At the Tersoff (force field) level, trigonal GeSi₅ (space group P3m1) shows a conventional cell volume of 122.6 Å³ and a number of formula units Z of 1.
According to DFT (r2SCAN), cubic BaIn₂ (space group Fd-3m) has a volume of the unit cell of 748.2 Å³ and a number of formula units Z of 8.
At the DFT (PBEsol) level, hexagonal Na₂S (space group P6₃/mmc) shows a volume of the unit cell of 120.3 Å³ and a number of atoms in the cell of 6.
At the PET-OMat-S (machine-learned potential) level, orthorhombic CoPt₂Al₂ (space group Imm2) shows a unit cell volume (Z = 2) of 141.1 Å³.
According to r²SCAN+rVV10, Y2RuGa (space group P4/mmm) has a cell volume (Z = 1) of 84.08 Å³.
At the GFN1-xTB (tight binding) level, 15R-SiC (space group R3m) shows a unit-cell volume (hexagonal axes, Z = 15) of 338.7 Å³.
According to r²SCAN+U, hexagonal LiCu₃Hf₂O₆ (space group P6₃/mcm) has a cell volume V of 307.9 Å³ and a number of atoms in the cell of 24.
At the DFT (PBEsol) level, cubic InNbF₆ (space group Fm-3m) shows a conventional cell volume (32 atoms) of 796.6 Å³ and a volume per atom of 24.89 Å³.
At the r²SCAN+rVV10 level, monoclinic Ag₂ZnSnS₃ (space group P2₁) shows a volume of the unit cell (Z = 2) of 294.4 Å³ and a volume per atom of 21.03 Å³.
At the hybrid DFT (HSE06) level, tetragonal Ag₂InGaS₄ (space group I-4) shows a conventional cell volume of 372.3 Å³, a number of formula units Z of 2 and a volume per atom of 23.27 Å³.
According to DFT (LDA), tetragonal AlGaP₂ (space group P-4m2) has a cell volume V of 79.36 Å³ and a number of atoms in the cell of 4.
According to DFT (r2SCAN), orthorhombic Cs₂Sb (space group Pnma) has a volume of the unit cell (Z = 8) of 1187 Å³.